| crystal | symmetry | functional | electrons per atom (filled shells, Tl 6s) | band centre from the valence band top (filled shells, Tl 6s) [eV] | electrons per atom (filled shells, Tl 6p) | electrons per atom (filled shells, Y 4d) | electrons per atom (filled shells, Ge 4s) | band centre from the valence band top (filled shells, Ge 4s) [eV] |
|---|---|---|---|---|---|---|---|---|
| TlYGeS4 | P21/m | r²SCAN+rVV10 | 1.9 | -3.83 | 0.8 | 1.7 | 1.1 | -10.03 |